Computed values

ScO(OH) (space group No. 31) / r2SCAN+rVV10 / energy above the convex hull of competing phases: 8 meV per atom